Formula & Symmetry & Method & Result \\
\hline
ordered Ga$_{0.75}$Al$_{0.25}$As & #6 & PET-OMat-S (machine-learned potential) & unit cell volume 379.8 Å³; number of atoms in the cell 16 \\
Li$_2$Fe$_5$O$_8$ & #12 & DFT (r2SCAN) & unit cell volume (Z = 2) 297.9 Å³ \\
Ti$_3$Ir$_2$NiZnAl$_2$ & #38 & MS-B86bl & unit cell volume 263.0 Å³; number of formula units Z 2 \\
hcp zirconium & - & DFT-PBEsol & unit cell volume (2 atoms) 44.91 Å³; volume per atom 22.45 Å³ \\
ScZrAl & #107 & DFT (r2SCAN) & unit cell volume (6 atoms) 125.8 Å³ \\
SrN2 & I4/mmm & DFT-PBE & unit cell volume (6 atoms) 93.43 Å³ \\
Ba$_3$ZnS$_4$ & #167 & hybrid DFT (HSE06) & unit cell volume (hexagonal axes, 48 atoms) 1401 Å³; volume per atom 29.19 Å³ \\
NbNiSi3 & Cmmm & hybrid DFT (HSE06) & unit cell volume 281.4 Å³; number of atoms in the cell 20 \\
LuNi$_2$B$_2$C (lutetium nickel borocarbide) & #139 & r²SCAN+rVV10 & unit cell volume (Z = 2) 123.8 Å³; volume per atom 10.32 Å³ \\
Pd2AuAl2 & P4/mbm & DFT (r2SCAN) & unit cell volume 151.6 Å³; number of atoms in the cell 10 \\
Ti$_4$Hf$_2$CN & #164 & DFT-PBE & unit cell volume (8 atoms) 121.9 Å³ \\
TaW$_2$ReP$_4$ & #5 & optB88-vdW & unit cell volume 238.8 Å³; number of atoms in the cell 16 \\